| Crystal | Symmetry | System | Functional | Seebeck coefficient S at T = 600 K and doping concentration 1e+18 cm⁻³ [μV K⁻¹] | Seebeck coefficient S at T = 600 K and doping concentration 1e+19 cm⁻³ [μV K⁻¹] | Seebeck coefficient S at T = 600 K and doping concentration 1e+20 cm⁻³ [μV K⁻¹] | Seebeck coefficient S at T = 600 K and doping concentration 1e+21 cm⁻³ [μV K⁻¹] |
|---|---|---|---|---|---|---|---|
| tetragonal K<sub>2</sub>SnCl<sub>6</sub> | P4/mnc | holes in the valence band | HSE06 + spin-orbit coupling | 789 | 591 | 394 | 203 |